orthorhombic Bi5Pd3Ca2 in Cmc21, no. 36 by r2SCAN+rVV10 → hull distance 49 meV atom⁻¹, E_coh per atom 3.58 eV atom⁻¹, DOS(EF) 0.36 per eV per atom, γ_bare 8.4 mJ/(mol K²), D_calc 9.66 g/cm3, energy of formation including the spin-orbit interaction -0.495 eV atom⁻¹
monoclinic MnNiO2F2 in P2/c, no. 13 by r2SCAN+U → constant-volume heat capacity at 50 K 9.0 J/(mol K), constant-volume heat capacity at 100 K 39.0 J/(mol K), constant-volume heat capacity at 200 K 88.2 J/(mol K), constant-volume heat capacity at 298 K 113.4 J/(mol K), constant-volume heat capacity at 600 K 138.6 J/(mol K), constant-volume heat capacity at 1000 K 145.2 J/(mol K)
rhombohedral ordered Ba0.75Sr0.25Mg2 in R3m, no. 160 by DFT (r2SCAN) → hull distance 13 meV atom⁻¹, E_coh per atom 1.89 eV atom⁻¹, DOS(EF) 1.05 per eV per atom, γ_bare 7.44 mJ/(mol K²), D_calc 2.87 g/cm3
monoclinic BaK3Rb2Br6 in C2/m, no. 12 by r2SCAN+rVV10 → hull distance 59 meV atom⁻¹, E_coh per atom 3.21 eV atom⁻¹, DOS(EF) 0.27 per eV per atom, γ_bare 7.8 mJ/(mol K²), D_calc 3.37 g/cm3
TiRhPdCu in Pmmm by DFT (r2SCAN) → hull distance 1 meV atom⁻¹, E_coh per atom 5.11 eV atom⁻¹, DOS(EF) 0.19 per eV per atom, γ_bare 1.84 mJ/(mol K²), D_calc 9.72 g/cm3
trigonal Rh12Y2As7 in P-3, no. 147 by DFT (r2SCAN) → hull distance 4 meV atom⁻¹, E_coh per atom 5.22 eV atom⁻¹, DOS(EF) 0.67 per eV per atom, γ_bare 33.0 mJ/(mol K²), D_calc 9.74 g/cm3
rhombohedral NiI3 in R-3, no. 148 by r2SCAN+U+rVV10 → hull distance 126 meV atom⁻¹, DOS(EF) 0.77 per eV per atom, γ_bare 7.24 mJ/(mol K²), D_calc 5.69 g/cm3, energy of formation including the spin-orbit interaction -0.104 eV atom⁻¹
orthorhombic AgIrMg4La2 in Amm2, no. 38 by DFT (r2SCAN) → hull distance 9 meV atom⁻¹, E_coh per atom 3.45 eV atom⁻¹, DOS(EF) 0.50 per eV per atom, γ_bare 9.44 mJ/(mol K²), D_calc 5.83 g/cm3, energy of formation including the spin-orbit interaction -0.358 eV atom⁻¹
tetragonal Ga3AuSc4 in P4/mmm, no. 123 by DFT (r2SCAN) → hull distance 40 meV atom⁻¹, E_coh per atom 4.19 eV atom⁻¹, DOS(EF) 0.53 per eV per atom, γ_bare 10.00 mJ/(mol K²), D_calc 6.44 g/cm3, energy of formation including the spin-orbit interaction -0.697 eV atom⁻¹
cubic ZnFeMnMo in F-43m, no. 216, biaxial ε∥ = -4.5%, (001) plane by PBEsol+DMFT → γel 25.804 mJ/(mol K²)
amorphous SiCaBOxNy (Si:Ca:B = 72:17:11, O:N = 41:59) by r2SCAN+rVV10 (remark: a learned potential made the glass) → phonon entropy at room temperature 1.53 k_B per atom, zero-point vibrational energy 105 meV atom⁻¹
amorphous B31Ta20Ti49 by DFT (r2SCAN) (remark: a learned potential made the glass) → Fermi-level density of states 0.74 per eV per atom, unrenormalised electronic heat capacity coefficient 2.0 ×10⁻⁴ k_B/K per atom
hexagonal TiGe2 in P6222, no. 180 by DFT (r2SCAN) → constant-pressure heat capacity at room temperature 72.3 J/(mol K), specific heat (300 K) 0.374 J g⁻¹ K⁻¹, electronic contribution to the heat capacity 0.9 J/(mol K)
fluorite-type CoSi2 in Fm-3m, no. 225 by DFT (PBEsol) → orientation-averaged linear thermal expansion coefficient αL(300 K) 8.073 ppm/°C, average Grüneisen parameter at room temperature 1.676, isobaric heat capacity at room temperature 64.62 J/(mol K), standard entropy at 298.15 K 60.75 J/(mol K) [experimental value: linear thermal expansion coefficient 10.1 10⁻⁶/K (CaF2 type), heat capacity 15.62 cal/(mol K) (293 K), standard entropy 15.3 cal/(mol K) (CaF2 type, 298 K)]
cubic La2SrSe4 in Fd-3m, no. 227 by r2SCAN+rVV10 → constant-volume heat capacity at 50 K 80.5 J/(mol K), constant-volume heat capacity at 100 K 136.5 J/(mol K), constant-volume heat capacity at 200 K 163.8 J/(mol K), constant-volume heat capacity at 298 K 169.4 J/(mol K), constant-volume heat capacity at 600 K 173.6 J/(mol K), constant-volume heat capacity at 1000 K 174.3 J/(mol K)
tetragonal CoNiTi4 in P4/mmm, no. 123 by PBEsol+DMFT → γel 17.892 mJ/(mol K²)